1. RaCd$_2$Sb$_2$ (P$\bar{3}$m1): r2SCAN volume of the conventional unit cell 170.5 Å³, number of formula units Z 1
2. copper (Fm$\bar{3}$m): rSCAN unit-cell volume 46.20 Å³, number of atoms in the cell 4, volume per atom 11.55 Å³
3. Pb$_3$S$_2$Se (I4/mmm): PBEsol volume of the unit cell (12 atoms) 319.5 Å³
4. La4Ga2Si3Ge3 (C2): HSE06 unit cell volume 546.3 Å³, number of atoms in the cell 24, volume per atom 22.76 Å³
5. WCoAl$_5$ (P4/mmm): r2SCAN volume of the unit cell 103.3 Å³, number of formula units Z 1
6. AlTeBr (Pnma): r2SCAN+rVV10 volume of the conventional unit cell (12 atoms) 389.5 Å³
7. Sn$_4$Te$_3$Se (C2): PET-OMat-S (machine-learned potential) unit cell volume 511.8 Å³, number of formula units Z 2
8. Ca$_8$CuNi$_3$ (Pm): r2SCAN unit cell volume (Z = 1) 352.5 Å³, volume per atom 29.37 Å³
9. LiCo$_3$Ga$_4$ (Im$\bar{3}$m): r2SCAN unit-cell volume 191.2 Å³, number of formula units Z 2
10. face-centered cubic wolfram: PBEsol volume of the unit cell (4 atoms) 63.32 Å³, volume per atom 15.83 Å³
11. BaCd$_2$S$_3$ (Cmmm): PBEsol unit cell volume (Z = 2) 326.6 Å³
12. Ca$_2$Pd$_4$Sn$_3$Bi (P$\bar{4}$m2): r2SCAN cell volume (Z = 1) 230.7 Å³, volume per atom 23.07 Å³